1. Sn₂Si₂Ge [R3m, rhombohedral]: HSE06 hybrid DFT volume 26.2 Å³ per atom